First-principles data

DFT-r2SCAN run on tetragonal LuLiO₂ (space group I4₁/amd), neutral Li vacancy defect finished: total magnetic moment difference (cell with one vacancy minus perfect cell) = 0.00 μ_B